DFT results

With DFT-r2SCAN, we obtain for Ga2PdMgSc4 (space group R-3m, rhombohedral) an Im ε_inter at ħω = 0.5 eV of 61, an Im ε_inter at ħω = 0.75 eV of 33, an Im ε_inter at ħω = 1 eV of 25, an Im ε_inter at ħω = 1.25 eV of 24, an Im ε_inter at ħω = 1.5 eV of 22 and an Im ε_inter at ħω = 2 eV of 20.
Calculations on NaAlZrO4 (space group I-4) with DFT-r2SCAN (remark: without LO-TO splitting) yield a maximum zone-center phonon frequency (no LO-TO splitting) of 837 cm-1.